| Crystal | Symmetry | Method | Result |
|---|---|---|---|
| AuGaTe2 | I-42d | r²SCAN | volume of the conventional unit cell (Z = 4) 481.4 Å³ |
| Al2AsP | P-4m2 | HSE | volume of the conventional unit cell 86.74 Å³; number of atoms in the cell 4 |
| AlNi | P-3m1 | PET-OMat-S (machine-learned potential) | volume of the conventional unit cell 51.55 Å³; number of atoms in the cell 4; volume per atom 12.89 Å³ |
| Ti(PO4)Cl | P4/nmm | r2SCAN+rVV10 | volume of the conventional unit cell (14 atoms) 201.7 Å³ |
| high-temperature hexagonal BaAl2O4 | - | r²SCAN | volume of the conventional unit cell 208.5 Å³; number of atoms in the cell 14 |
| K3TlBe2F8 | P-3m1 | r²SCAN | volume of the conventional unit cell (14 atoms) 232.1 Å³; volume per atom 16.58 Å³ |
| NbTi3Se6Te2 | P3m1 | optPBE-vdW | volume of the conventional unit cell 297.8 Å³; number of atoms in the cell 12 |
| CsZr2Ga2Te2 | I4/mmm | r2SCAN+rVV10 | volume of the conventional unit cell 363.6 Å³; number of atoms in the cell 14; volume per atom 25.97 Å³ |
| SrCa2Au3 | P4/mmm | GGA-PBEsol | volume of the conventional unit cell 143.2 Å³; number of atoms in the cell 6 |
| Zr5GaCdIn | Ima2 | GGA-PBEsol | volume of the conventional unit cell (Z = 4) 664.4 Å³; volume per atom 20.76 Å³ |
| LaB6 | Pm-3m | DFT-LDA | volume of the conventional unit cell (Z = 1) 68.81 Å³ |
| Ba3SbF4 | P4/mmm | r2SCAN+rVV10 | volume of the conventional unit cell 375.8 Å³; number of atoms in the cell 16; volume per atom 23.49 Å³ |
| NbSi | Cmcm | PET-OMAD-S (machine-learned potential) | volume of the conventional unit cell 121.2 Å³; number of atoms in the cell 8 |
| In2AsSb | R3m | GGA-PBEsol | volume of the conventional unit cell (hexagonal axes) 753.7 Å³; number of formula units Z 6; volume per atom 31.40 Å³ |
| LuSnO2 | C2/m | optPBE-vdW | volume of the conventional unit cell (Z = 2) 138.2 Å³ |
| ZrNi4Au | F-43m | GGA-PBEsol | volume of the conventional unit cell 306.7 Å³; number of atoms in the cell 24 |